r2SCAN+rVV10 gives tetragonal Re<sub>20</sub>Zn<sub>3</sub>Al<sub>7</sub> (space group P4/mmm) an interfacial adhesion work with MgO(001) computed using r2SCAN+rVV10 of 2.70 J/m^2 and a wetting ratio with the (001) surface of MgO calculated using r2SCAN with rVV10 nonlocal correlation of 0.55.